Compound	Symmetry	Method	Result
TiCoCuAl	P4mm	DFT (PBEsol)	cell volume (Z = 1) 50.62 Å³
PbSn2SiGe4	Pm	r2SCAN+rVV10	unit-cell volume 217.1 Å³; number of atoms in the cell 8; volume per atom 27.14 Å³
MoTa2Ti	Immm	hybrid DFT (HSE06)	cell volume V 136.8 Å³; number of atoms in the cell 8
NbTaP2	Cm	PET-OMAD-S (machine-learned potential)	volume of the unit cell 248.2 Å³; number of formula units Z 4; volume per atom 15.51 Å³